Simulation summary

According to r2SCAN, BeHfSi [P63/mmc] has a computed energy gap between occupied and unoccupied states of 0.000 eV.

According to HSE06, Ge replacing In (next to 4 P) in In4NP3 [Amm2, #38] (1 of 16 replaced) has a computed energy gap between occupied and unoccupied states of 0.000 eV.

According to r2SCAN, Pb replacing In (site 1 of 2) in In4GaAlAs6 [C222, #21] (1 of 8 replaced) has a computed energy gap between occupied and unoccupied states of 0.000 eV.

According to HSE06, neutral Sb on the Bi site in Ga2SbBi [P-4m2, #115] (32-atom host supercell) has a computed energy gap between occupied and unoccupied states of 0.000 eV.

According to HSEsol, a neutral Al-on-As antisite (site 5 of 7) in InGa4Al2As7 [R3m] (42-atom cell) (remark: doubtful: the moment doesn't fit the electron count, so bands are partly filled on this k-mesh) has a computed energy gap between occupied and unoccupied states of 0.000 eV, a total spin moment per cell of 1 μB and a max. atomic spin moment ms of 0.120 μB.

At the LDA level, In3AlAs2Sb2 [R3m] shows a computed energy gap between occupied and unoccupied states of 0.000 eV.

At the MS1 level, Al replacing In (site 1 of 3) in In3Ga3As2Sb4 [P3m1, #156] (1 of 9 replaced) shows a computed energy gap between occupied and unoccupied states of 0.000 eV.

According to SCAN+rVV10, I replacing Te in cubic stannous telluride (1 of 16 replaced) has a computed energy gap between occupied and unoccupied states of 0.000 eV.

At the HSE06 level, Sb replacing N (site 2 of 4) in Ga5AlN4As2 [Cm, #8] (1 of 12 replaced) shows a computed energy gap between occupied and unoccupied states of 0.000 eV.

At the PBEsol level, a neutral vacant O site (site 8 of 8) in HfSn3O8 [Cm, #8] (36-atom host supercell) shows a computed energy gap between occupied and unoccupied states of 0.951 eV.

At the PBEsol+D3(BJ) level, KHTe [P1, #1] (remark: doubtful: the result may owe much to the strain of another method's geometry) shows a computed energy gap between occupied and unoccupied states of 0.104 eV.

At the DSH level, Si replacing N in Rb2TeN2 [C2/c, #15] (1 of 12 replaced) shows a computed energy gap between occupied and unoccupied states of 2.100 eV, a total spin moment per cell of 1 μB and a max. atomic spin moment ms of 0.335 μB.

At the PBEsol level, a neutral Fe vacancy in CaFeSbO5 [C2/c] (32-atom cell) shows a computed energy gap between occupied and unoccupied states of 0.000 eV.

According to HSE06, copper tetraiodomercurate [P-42m, #111] has a computed energy gap between occupied and unoccupied states of 1.412 eV.

At the PBEsol level, a neutral vacant Hg site in Cu2HgSnS2Se2 [C2, #5] (32-atom host supercell) shows a computed energy gap between occupied and unoccupied states of 0.000 eV.

According to HSE06, Cs replacing K in K2RuF2Cl4 [C2/m, #12] (1 of 8 replaced) has a computed energy gap between occupied and unoccupied states of 2.228 eV, a total spin moment per cell of 8 μB and a max. atomic spin moment ms of 1.346 μB.

According to HISS, Pt replacing Li in Cs2LiPO4 [Cmc2_1, #36] (1 of 4 replaced) has a computed energy gap between occupied and unoccupied states of 3.284 eV, a total spin moment per cell of 1 μB and a max. atomic spin moment ms of 0.649 μB.